{"formula": "Na2Fe(CO3)2", "sg": "P-1", "xc": "r²SCAN+U", "energy of formation [eV/atom]": -1.80}